Calculated properties

Calculations on CsGeSbCl6 in R3m with r2SCAN+rVV10 yield a total spin moment per formula unit of 0.00 μB.

Calculations on Ca2CoO3 in P-3m1 with LDA (remark: another spin order may be lower) yield a total magnetic moment of 3.0 μB per formula unit.

With r2SCAN+U+rVV10, we obtain for PdV2O6 in C2/c a total magnetic moment of 0.00 μB/formula unit.

Calculations on AgZnGaSe3 in Cm with r2SCAN+rVV10 yield a magnetic moment of 0.00 μB/formula unit.

With r²SCAN, we obtain for Ir8Ta5Ti3Li3Si8 in Pmm2 a total magnetic moment per formula unit of 0.00 μB.

With SCAN+rVV10, we obtain for Pt2MnZr in P4/mmm (remark: another spin order may be lower) a total spin moment per formula unit of 2.96 μB.

Calculations on KMnS2 in C2/c with RPBE+U (remark: other calculations of this phase find no net moment) yield a magnetic moment per formula unit of 4.0 μB.

Calculations on InCu2BS4 in I-42m with r²SCAN yield a total moment μ_tot of 0.00 μB per formula unit.

With HSE12s, we obtain for Ni6Cu2Zn in Fmmm (remark: doubtful: it relaxed to a cell whose proportions differ from the given one's by over 8%; another spin order may be lower) a total spin moment of 5.95 μB/formula unit.

With r2SCAN+rVV10, we obtain for Pb3Se2Cl2 in C2/m a total spin moment per formula unit of 0.00 μB.

With r2SCANh, we obtain for Ti2SiN in P63/mmc a magnetic moment of 0.00 μB/formula unit.

Calculations on YCuSi in P63/mmc with PBE yield a net magnetic moment of 0.00 μB per formula unit.